When AgCs2NbS4 (space group Fddd) is calculated with r²SCAN+rVV10, the volume of the conventional unit cell (Z = 8) is 2029 Å³.